Calculated properties

According to PBEsol+DMFT, Zr2VFe3 (space group R-3m) (at 12 GPa) has an electronic specific heat coefficient C_el/T of 39.732 mJ/(mol K²). At the PBEsol+DMFT level, Ni4Al (space group Imma) shows an electronic specific heat coefficient C_el/T of 24.730 mJ/(mol K²). According to PBEsol+DMFT, Ti2VWN2 (space group #99) has an electronic specific heat coefficient C_el/T of 14.166 mJ/(mol K²). At the PBEsol+DMFT level, Ni2Li (space group #164) shows an electronic specific heat coefficient C_el/T of 39.63 mJ/(mol K²). At the PBEsol+DMFT level, VSi (space group Pnma) shows an electronic specific heat coefficient C_el/T of 5.814 mJ/(mol K²). At the PBEsol+DMFT level, WIr3Co2 (space group C2/m) (-2.25% uniaxial strain along [001], other dimensions held) shows an electronic specific heat coefficient C_el/T of 22.002 mJ/(mol K²). At the PBEsol+DMFT level, NbSi (space group #63) shows an electronic specific heat coefficient C_el/T of 2.986 mJ/(mol K²). At the PBEsol+DMFT level, W3VCN (space group #44) shows an electronic specific heat coefficient C_el/T of 5.376 mJ/(mol K²). According to PBEsol+DMFT, a (100)-cut slab of Co2N (dicobalt nitride) (around 8 angstroms thick, outermost cobalt swapped out for zinc) has an electronic specific heat coefficient C_el/T of 14.001 mJ/(mol K²). According to PBEsol+DMFT, Hf2CoCu (space group P4/mmm) has an electronic specific heat coefficient C_el/T of 11.476 mJ/(mol K²). At the PBEsol+DMFT level, Sc6Co2Ni3Pt (space group #107) shows an electronic specific heat coefficient C_el/T of 27.83 mJ/(mol K²). According to PBEsol+DMFT, HfZr2PdNi3As4 (space group #6) has an electronic specific heat coefficient C_el/T of 4.28 mJ/(mol K²). At the PBEsol+DMFT level, the (100) surface plane of Pt2NiZn (space group #139) (slab thickness = 9.7 Å) shows an electronic specific heat coefficient C_el/T of 30.212 mJ/(mol K²). According to PBEsol+DMFT, ZrNiGe (space group #129) has an electronic specific heat coefficient C_el/T of 4.950 mJ/(mol K²). According to PBEsol+DMFT, the (110) surface plane of MgIrCoAl (space group #216) (slab thickness = 12.6 Å) has an electronic specific heat coefficient C_el/T of 22.068 mJ/(mol K²). According to PBEsol+DMFT, Co6BPb2 (space group #225) has an electronic specific heat coefficient C_el/T of 78.948 mJ/(mol K²).